Simulation summary

[r²SCAN] HfTi2Mo2N5 (R3m): lattice constant a = 3.047 Å, lattice constant c = 37.80 Å, density = 8.785 g/cm³, mean distance to the nearest neighbour = 2.145 Å
[r²SCAN+rVV10] CaBr4 (P-1): hole mass (at 10° from [1−10]) = 0.81 m_e, hole mass (at 22° from [11−1]) = 1.7 m_e, hole mass (at 17° from [101]) = 9.2 m_e
[r²SCAN+rVV10] Sc2CF2 (P-3m1): vibrational free energy (50 K) = 61 meV/atom, vibrational free energy (100 K) = 60 meV/atom, vibrational free energy (200 K) = 53 meV/atom, vibrational free energy (298 K) = 37 meV/atom, vibrational free energy (600 K) = -47 meV/atom, vibrational free energy (1000 K) = -216 meV/atom
[r²SCAN+rVV10] Ba2YInS5 (Cmc2_1), temperature: 600 K: cubic forces at classical thermal displacements percent of harmonic = 29, four phonon percent of heat carrying phonons scattering = 11, tunnelling percent of conductivity = 16
[r²SCAN with HSE06 band edges] DyNiBi (F-43m), Sn substitutional on Bi, under the most favorable growth conditions for the defect (remark: Its formation energy is below zero at every Fermi level, so either the crystal takes up this defect in bulk, or a competing phase that would limit it isn't listed): formation energy with Fermi level at valence band top (charge 0) = -0.12 eV, formation energy with Fermi level at valence band top (charge -1) = -0.11 eV
[HSE06 with spin–orbit coupling] antiperovskite potassium auride oxide, holes: Seebeck coefficient at 300 K (doping 1e+18 per cm³) = 787 μV/K, Seebeck coefficient at 300 K (doping 1e+19 per cm³) = 589 μV/K, Seebeck coefficient at 300 K (doping 1e+20 per cm³) = 392 μV/K, Seebeck coefficient at 300 K (doping 1e+21 per cm³) = 206 μV/K
[r²SCAN] CaLaNS (R3m): lowest optical phonon at the zone centre (negative if imaginary) = 114.8 cm⁻¹, mean lattice thermal conductivity at 300 K = 5.558 W/(m K), lattice thermal conductivity across the c axis at 300 K = 5.748 W/(m K), lattice thermal conductivity along the c axis at 300 K = 5.176 W/(m K), mean lattice thermal conductivity at 300 K with a single isotope of each element = 5.580 W/(m K)
[LDA] ordered CoGa0.8Al0.2(110) slab (P4/mmm), thickness t = 8.0 Å: calculated band gap = 0.00 eV
[r²SCAN] ZnCr5Se8 (F-43m): mean phonon frequency (Zn) = 139 cm-1, mean phonon frequency (Cr) = 208 cm-1, mean phonon frequency (Se) = 152 cm-1
[r²SCAN+rVV10] Ra6BaPt2Te2 (P-3m1), spin-unpolarized: density = 6.52 g/cm³, cohesive energy = 3.70 eV/atom, states at Fermi level = 0.368 per eV per atom
[HSE06] NaLiMgZrSe4 (P2/m): energy of formation = -1.45 eV/atom
[r²SCAN with HSE06 band edges] NbGe2/Ge(110) stack: electron barrier = 0.601 eV, hole barrier = 0.0515 eV